Computed values

HSE06 + SOC predicts that n-type conduction in Ba(NH₃)(BH₄)₂ (Pnma, No. 62) has a Seebeck coefficient at 900 K (doping 1e+18 per cm³) of -760 μV/K, a Seebeck coefficient at 900 K (doping 1e+19 per cm³) of -562 μV/K, a Seebeck coefficient at 900 K (doping 1e+20 per cm³) of -363 μV/K and a Seebeck coefficient at 900 K (doping 1e+21 per cm³) of -164 μV/K.

r2SCAN + SOC predicts that n-type conduction in Pt₅AlP (P4/mmm, No. 123) (remark: The undoped crystal's own electrons and holes change the coefficient by 10 μV/K or more up to 10²¹ per cm³ at 300 K, up to 10²¹ at 600 K and up to 10²¹ at 900 K, and the second set's often at heavier doping and lower temperature too. Those values hang on the overlap, and on giving electrons and holes the same relaxation time. r2SCAN can close a real gap. HSE06 gives these bands no gap) has a Seebeck coefficient at 900 K (doping 1e+18 per cm³) of -4 μV/K, a Seebeck coefficient at 900 K (doping 1e+19 per cm³) of -4 μV/K, a Seebeck coefficient at 900 K (doping 1e+20 per cm³) of -5 μV/K and a Seebeck coefficient at 900 K (doping 1e+21 per cm³) of -16 μV/K.

HSE06 + SOC predicts that positive charge carriers (holes) in KBa₄Sb₃O (I4/mcm, No. 140) has a Seebeck coefficient at 900 K (doping 1e+18 per cm³) of 734 μV/K, a Seebeck coefficient at 900 K (doping 1e+19 per cm³) of 550 μV/K, a Seebeck coefficient at 900 K (doping 1e+20 per cm³) of 351 μV/K and a Seebeck coefficient at 900 K (doping 1e+21 per cm³) of 144 μV/K.

HSE06 + SOC gives electrons in Ca2SnTe3 (Immm) a Seebeck coefficient at 900 K (doping 1e+18 per cm³) of -642 μV/K, a Seebeck coefficient at 900 K (doping 1e+19 per cm³) of -444 μV/K, a Seebeck coefficient at 900 K (doping 1e+20 per cm³) of -249 μV/K and a Seebeck coefficient at 900 K (doping 1e+21 per cm³) of -61 μV/K.

r2SCAN + SOC gives positive charge carriers (holes) in orthorhombic FeS₂ (remark: The undoped crystal's own electrons and holes change the coefficient by 10 μV/K or more up to 10¹⁸ per cm³ at 900 K, and the second set's often at heavier doping and lower temperature too. Those values hang on the gap, and on giving electrons and holes the same relaxation time. r2SCAN usually makes a gap too narrow. HSE06 gives these bands a gap of 2.23 eV) a Seebeck coefficient at 900 K (doping 1e+18 per cm³) of 685 μV/K, a Seebeck coefficient at 900 K (doping 1e+19 per cm³) of 647 μV/K, a Seebeck coefficient at 900 K (doping 1e+20 per cm³) of 451 μV/K and a Seebeck coefficient at 900 K (doping 1e+21 per cm³) of 262 μV/K.

HSE06 + SOC gives n-type conduction in LuBi₂O₄Cl (P4/mmm, No. 123) a Seebeck coefficient at 900 K (doping 1e+18 per cm³) of -490 μV/K, a Seebeck coefficient at 900 K (doping 1e+19 per cm³) of -295 μV/K and a Seebeck coefficient at 900 K (doping 1e+20 per cm³) of -124 μV/K.

HSE06 + SOC gives positive charge carriers (holes) in Ca₇H₁₂Cl₂ (P6̄, No. 174) a Seebeck coefficient at 900 K (doping 1e+18 per cm³) of 826 μV/K, a Seebeck coefficient at 900 K (doping 1e+19 per cm³) of 628 μV/K, a Seebeck coefficient at 900 K (doping 1e+20 per cm³) of 429 μV/K and a Seebeck coefficient at 900 K (doping 1e+21 per cm³) of 229 μV/K.

r2SCAN + SOC gives electrons in LuOI (P4/nmm) a Seebeck coefficient at 900 K (doping 1e+18 per cm³) of -761 μV/K, a Seebeck coefficient at 900 K (doping 1e+19 per cm³) of -562 μV/K, a Seebeck coefficient at 900 K (doping 1e+20 per cm³) of -364 μV/K and a Seebeck coefficient at 900 K (doping 1e+21 per cm³) of -166 μV/K.

HSE06 + SOC gives electrons in antiperovskite Sr3SnO (Pm-3m) a Seebeck coefficient at 900 K (doping 1e+18 per cm³) of -4 μV/K, a Seebeck coefficient at 900 K (doping 1e+19 per cm³) of -61 μV/K and a Seebeck coefficient at 900 K (doping 1e+20 per cm³) of -119 μV/K.

r2SCAN + SOC predicts that electrons in Ba2AlTe4 (P21/m) (remark: The undoped crystal's own electrons and holes change the coefficient by 10 μV/K or more up to 10²¹ per cm³ at 300 K, up to 10²¹ at 600 K and up to 10²¹ at 900 K, and the second set's often at heavier doping and lower temperature too. Those values, of which some even have their sign reversed, hang on the overlap, and on giving electrons and holes the same relaxation time. r2SCAN can close a real gap. HSE06 gives these bands no gap) has a Seebeck coefficient at 900 K (doping 1e+18 per cm³) of 0 μV/K, a Seebeck coefficient at 900 K (doping 1e+19 per cm³) of 0 μV/K, a Seebeck coefficient at 900 K (doping 1e+20 per cm³) of 0 μV/K and a Seebeck coefficient at 900 K (doping 1e+21 per cm³) of 6 μV/K.

HSE06 + SOC gives n-type conduction in SrMg₂BiSb (P3m1, No. 156) a Seebeck coefficient at 900 K (doping 1e+18 per cm³) of -557 μV/K, a Seebeck coefficient at 900 K (doping 1e+19 per cm³) of -452 μV/K, a Seebeck coefficient at 900 K (doping 1e+20 per cm³) of -259 μV/K and a Seebeck coefficient at 900 K (doping 1e+21 per cm³) of -92 μV/K.

HSE06 + SOC predicts that positive charge carriers (holes) in Cs₂In₃ (I4/mmm, No. 139) has a Seebeck coefficient at 900 K (doping 1e+18 per cm³) of -118 μV/K, a Seebeck coefficient at 900 K (doping 1e+19 per cm³) of -97 μV/K, a Seebeck coefficient at 900 K (doping 1e+20 per cm³) of 105 μV/K and a Seebeck coefficient at 900 K (doping 1e+21 per cm³) of 85 μV/K.